Calculated properties

Task: estimate the r²SCAN result for the (10-14) face of NbMgN2 (R-3m).
Answer: activation barrier E_a for dissociative adsorption of H2(g) calculated with the r2SCAN functional 0.69 eV, kinetic barrier to dissociation of surface-bound H2 with the r2SCAN meta-GGA 0.75 eV, E_TS for H2 dissociation in r2SCAN 0.69 eV, r²SCAN adsorption energy E_ads of molecularly adsorbed H2 -0.06 eV and H2 dissociated-state energy with the fragments next to each other (r2SCAN meta-GGA) 0.25 eV